Simulation summary

CsFeO2 (P41212) (element: Fe) was studied in PBEsol+U+V, where its mean U_LR equals 6.66 eV, its mean linear-response V (metal–ligand) equals 1.82 eV and its fraction of d character at the top of the valence band in PBEsol+U+V equals 12 %.